Simulation summary

dhcp palladium was studied in PET-MAD-S 1.6 (machine-learned potential), where its volume of the conventional unit cell (4 atoms) equals 59.78 Å³ and its volume per atom equals 14.94 Å³.
Within DFT-r2SCAN, H3NaO5Se (Cc) is found to have a volume of the conventional unit cell (Z = 4) of 461.0 Å³.
CGeSi2 (P-4m2) was studied in GFN1-xTB (tight binding), where its volume of the conventional unit cell (4 atoms) equals 65.23 Å³.
Within r²SCAN+rVV10, LiMg2AlTe4 (I-42m) is found to have a volume of the conventional unit cell of 505.6 Å³ and a number of atoms in the cell of 16.
AgLiTe (Cmme) was studied in DFT-r2SCAN, where its volume of the conventional unit cell equals 324.4 Å³ and its number of atoms in the cell equals 12.
Within AM05, CsLiRbSb (P21/m) is found to have a volume of the conventional unit cell of 329.1 Å³ and a number of formula units Z of 2.
Within DFT (LDA), RuAl2 (I4/mmm) is found to have a volume of the conventional unit cell (6 atoms) of 80.50 Å³.
Within DFT-r2SCAN, alpha-SnSe (Pnma) is found to have a volume of the conventional unit cell (8 atoms) of 226.3 Å³.
Within DFT-PBEsol, strontium metasilicate (R-3) is found to have a volume of the conventional unit cell (hexagonal axes) of 347.6 Å³ and a number of atoms in the cell of 30.
Y2Sb (P4/nmm) was studied in r²SCAN+rVV10, where its volume of the conventional unit cell (6 atoms) equals 168.4 Å³.
Within DFT-PBE, Al2In3P5 (Imm2) is found to have a volume of the conventional unit cell of 480.0 Å³ and a number of formula units Z of 2.
ordered In0.4Al0.6As0.6Sb0.4 (Imm2) was studied in DFT-PBEsol, where its volume of the conventional unit cell (20 atoms) equals 546.7 Å³ and its volume per atom equals 27.34 Å³.
YSH (P-6m2) was studied in SCAN, where its volume of the conventional unit cell equals 45.29 Å³ and its number of formula units Z equals 1.
C16H12CdN10O6 (P-1) was studied in r²SCAN+rVV10, where its volume of the conventional unit cell (45 atoms) equals 473.4 Å³ and its volume per atom equals 10.52 Å³.
KZn2BO3Cl2 (R32) was studied in DFT-HSE06, where its volume of the conventional unit cell (hexagonal axes, 27 atoms) equals 571.2 Å³.
CaO6SrZr2 (Cmmm) was studied in SevenNet-0+D3(BJ) (machine-learned potential), where its volume of the conventional unit cell equals 275.6 Å³ and its number of formula units Z equals 2.
KP4Pa2Sc (R-3m) was studied in DFT-r2SCAN, where its volume of the conventional unit cell (hexagonal axes, 24 atoms) equals 572.9 Å³ and its volume per atom equals 23.87 Å³.
CaS2Sr (P4/mmm) was studied in r²SCAN+rVV10, where its volume of the conventional unit cell equals 100.6 Å³, its number of formula units Z equals 1 and its volume per atom equals 25.15 Å³.
Rb2OTe (P31m) was studied in DFT-r2SCAN, where its volume of the conventional unit cell (24 atoms) equals 768.5 Å³.
YIn(AsO4)2 (I-4m2) was studied in DFT-r2SCAN, where its volume of the conventional unit cell (Z = 2) equals 303.1 Å³ and its volume per atom equals 12.63 Å³.
Within DFT-r2SCAN, Ag2Al3La (P6/mmm) is found to have a volume of the conventional unit cell of 119.1 Å³ and a number of atoms in the cell of 6.
Zr2RuPt3Si4 (P-4m2) was studied in DFT-PBEsol, where its volume of the conventional unit cell (10 atoms) equals 158.3 Å³.
Within DFT-r2SCAN, As2LiNbO7 (P1) is found to have a volume of the conventional unit cell (11 atoms) of 145.4 Å³.
YRh3SiB (P-6m2) was studied in DFT-r2SCAN, where its volume of the conventional unit cell (Z = 1) equals 87.54 Å³.
Within B3LYP, orthorhombic barium orthosilicate is found to have a volume of the conventional unit cell (28 atoms) of 465.4 Å³.
Within DFT-r2SCAN, GePtSr2 (R3m) is found to have a volume of the conventional unit cell (hexagonal axes) of 410.1 Å³ and a number of formula units Z of 3.
Within DFT-PBEsol, Co4Nb3Si4Ti (Pm) is found to have a volume of the conventional unit cell of 176.2 Å³ and a number of formula units Z of 1.
Within r²SCAN+U, CdCl6NaPu (P-31c) is found to have a volume of the conventional unit cell (Z = 2) of 501.1 Å³.
Within r²SCAN+U, Co2Cr3Mn3O16 (Cm) is found to have a volume of the conventional unit cell (Z = 2) of 478.1 Å³.
Within revPBE+D3(BJ), AsIn2P (P-4m2) is found to have a volume of the conventional unit cell of 107.1 Å³, a number of formula units Z of 1 and a volume per atom of 26.79 Å³.
Within PBE+D3, AlInSb2 (R3m) is found to have a volume of the conventional unit cell (hexagonal axes) of 392.7 Å³ and a number of formula units Z of 3.
Within DFT (LDA), B2Co3Sc (P6/mmm) is found to have a volume of the conventional unit cell of 58.09 Å³, a number of formula units Z of 1 and a volume per atom of 9.682 Å³.